Within PBE+D3(BJ), hexagonal SnSiO4 (P63) is found to have a cell volume of 229.6 Å³ and a number of atoms in the cell of 12.
Within MS2, cubic LiAlGe (F-43m) is found to have a unit cell volume (Z = 4) of 213.4 Å³.
triclinic La4LuSc3O12 (P-1) was studied in PET-MAD-S 1.6+D3(BJ) (machine-learned potential), where its cell volume equals 268.2 Å³, its number of formula units Z equals 1 and its volume per atom equals 13.41 Å³.
monoclinic Sc5ZrP6 (C2/m) was studied in DFT (PBEsol), where its unit cell volume (Z = 2) equals 432.2 Å³.
MgMn4O8 (Imm2) was studied in r2SCAN+U, where its unit cell volume (Z = 2) equals 286.8 Å³ and its volume per atom equals 11.03 Å³.
rhombohedral Cu2SnSb2 (R-3m) was studied in PET-OMat-S (machine-learned potential), where its volume of the unit cell (hexagonal axes) equals 323.4 Å³, its number of atoms in the cell equals 15 and its volume per atom equals 21.56 Å³.
orthorhombic Mn2Co2GaGe (Pmc21) was studied in r2SCAN meta-GGA, where its volume of the conventional unit cell equals 152.4 Å³, its number of formula units Z equals 2 and its volume per atom equals 12.70 Å³.
Within MACE-MPA-0 (machine-learned potential), orthorhombic Pb2ZrTiO6 (Imm2) is found to have a volume of the unit cell (20 atoms) of 281.9 Å³.